DFT results

- Rh2HfIn (space group Fm-3m): r2SCAN λ$_{dip}$ (reflectance) 540 nm, reflectivity at the dip 36 %